Computed values

[DFT-r2SCAN] TiPt6Sb in R-3m: conventional cell volume (hexagonal axes, 48 atoms) = 762.7 Å³, volume per atom = 15.89 Å³
[PET-MAD-S 1.6 (machine-learned potential)] Zn6SSeTe4 in Cm: unit-cell volume (Z = 2) = 642.9 Å³
[AM05] Mg5GaSn in P4/mmm: cell volume (Z = 1) = 154.2 Å³
[PET-OMAD-S (machine-learned potential)] Ga3AlAs4 in Cm: unit cell volume = 364.4 Å³, number of formula units Z = 2, volume per atom = 22.78 Å³